First-principles data

* Sr3Mg4Ge4 (space group Immm): DFT (r2SCAN) product of resistivity and electron mean free path along the least favourable axis 493 ×10⁻¹⁶ Ω m²
* Ni3ZnGa3 (space group Ia-3d): DFT (r2SCAN) shear modulus G 75.6 GPa, modulus of elasticity 195 GPa, Poisson coefficient 0.29, density 8.25 g/cm^3, bulk modulus (K) 152 GPa, universal anisotropic index 0.23 [experimental value: density 8.01 g/cm³ (Ga4Ni3 type, X-ray diffraction)]
* Sc3Hf2Sb3 (space group P6_3/mcm): DFT (r2SCAN) product of resistivity and electron mean free path along the least favourable axis 28.2 ×10⁻¹⁶ Ω m²
* PuVF6 (space group P-1): r²SCAN+U effective mass m_n* for electrons 9° away from the a axis 7.4 m0, electron effective mass along a direction 8° from [011] 18 m0
* AgNiSb2 (space group P-3m1): DFT (r2SCAN) average DOS within approximately ±0.2 eV of the Fermi level 0.331 states/eV per atom, mean carrier speed at the Fermi energy 7.747 10⁵ m/s, polarization-averaged intraband plasma energy 5.572 eV, in-plane Drude plasma frequency 6.133 eV, intraband plasma energy for polarisation parallel to the c axis 4.234 eV, directionally averaged resistivity–mean free path product 13.86 10⁻¹⁶ Ω m²
* tavorite LiFe(PO4)(OH): r²SCAN+U root-mean-square displacement of Li along one axis at 298 K 0.121 Å, root-mean-square displacement of Fe along one axis at 298 K 0.068 Å, root-mean-square displacement of H along one axis at 298 K 0.144 Å, root-mean-square displacement of P along one axis at 298 K 0.064 Å, root-mean-square displacement of O along one axis at 298 K 0.085 Å
* Sr3OS2 (space group P-3m1): DFT (r2SCAN) effective mass of conduction electrons within the a–b plane 0.45 m0, c-axis electron effective mass 0.48 m0
* Hf5Ga2C3 (space group R-3m): DFT (r2SCAN) slope of ω(P) for the highest-energy phonon 3.8 cm-1/GPa, Grüneisen constant of the highest-frequency vibration 0.98, lowest mode gamma of vibrations at 50 cm-1 or higher 0.95, bulk modulus (K) 160 GPa
* (201) Sr2HfTe4 surface (space group Pbam): r²SCAN+rVV10 surface ionization potential (IP) 4.60 eV
* LaRu2Si2 (space group I4/mmm): the RPA on a reaction (on r²SCAN's orbitals) random phase approximation (RPA) energy cost of separating out solid La 1.67 eV per La atom
* BaLa2Cu6 (space group P6/mmm): DFT (r2SCAN) (remark: metallic, and in good metals electrons carry most of the heat) ratio of bulk to shear moduli (K/G) 3.71, speed of sound (longitudinal) 3.48 km s⁻¹, transverse speed of sound 1.55 km s⁻¹, mean acoustic wave velocity 1.75 km s⁻¹, T_Debye 187 K, minimum lattice contribution to the thermal conductivity 0.47 W/(m K)
* Pr3CBr5 (space group P-1): r²SCAN+rVV10 (remark: 4f levels left out) ∂E_g/∂p -70.8 meV/GPa, calculated derivative of the band gap with respect to ln V 1.63 eV, calculated direct band gap deformation potential ∂E_g,dir/∂ln V 1.25 eV, bulk modulus (K) 23.0 GPa
* NaTlNpTe3 (space group P2_1/m): r²SCAN+rVV10 E_above_hull 59 meV atom⁻¹, cohesive energy per atom 3.58 eV/atom, density 6.97 g/cm^3
* Pd6Ag5Zn (space group Cmmm): DFT (r2SCAN) calculated bandgap 0.00 eV
* In6GaN7 (space group I-4m2), Al incorporated on the In sublattice (site 3 of 3), with 8.33% aluminum: PBE0+SOC calculated maximum bandgap in the neighbourhood of the Fermi energy 1.617 eV, calculated occupied-unoccupied gap 1.617 eV
* NaSn2F5 (space group P4_2/nbc): DFT (r2SCAN) E_above_hull 0.0 meV atom⁻¹, cohesive energy per atom 4.08 eV/atom, density 4.29 g/cm^3, spin-orbit-corrected formation energy per atom -2.576 eV/atom [experimental value: NaSn2F5 (tetragonal): density 4.24 g/cm³ (293 K)]
* In4N2AsSb (space group P-4m2): MS-B86bl average DOS within approximately ±0.2 eV of the Fermi level 0.249 states/eV per atom
* YZr4S8 (space group R-3m): DFT (r2SCAN) ħω_p (intraband, unscreened) 3.37 eV, minimum unscreened ħω_p over polarizations 1.90 eV, lowest plasmon frequency 1.55 eV, optical transparency window width ΔE above the plasmon 0.72 eV, solar-weighted absorptance of an optically thick sample 63 %, daylight transmittance of a 10 nm film 71 %
* Tl4VF7 (space group C2/m): r²SCAN+U compression modulus 28 GPa
* Pd5InAl4 (space group P4/mmm): DFT (r2SCAN) lightness (L*) 70, CIELAB red-green coordinate a* 22, CIELAB b* (+ yellow, − blue) 6, CIE 1976 a,b chroma 23
* Au2GeTe2Se (space group Imm2): r²SCAN+rVV10 density 7.89 g/cm^3, energy above the lowest-energy combination of other phases 148 meV atom⁻¹, cohesive energy per atom 3.22 eV/atom, electronic density of states at the Fermi level N(E_F) 0.28 per eV per atom
* (0001) rhombohedral NdOF surface, 13.0 Å thick film: DFT (PBEsol) average distance from each atom to its closest neighbor 2.375 Å, slab thickness between the outermost nuclei 11.18 Å, shortest interatomic distance 2.319 Å
* Sr3In2As4 (space group C2/c): r²SCAN+rVV10 EFG V_zz (In) 2.75 ×10²¹ V/m², electric field gradient asymmetry η at the indium nucleus 0.77, magnitude of C_Q(In) 51.4 MHz, highest nuclear quadrupole resonance frequency of indium 8.14 MHz
* CrV2Te3Se (space group Cm): DFT (r2SCAN) logarithmic derivative of the magnetic moment with respect to volume 0.32, bulk modulus (K) 60.5 GPa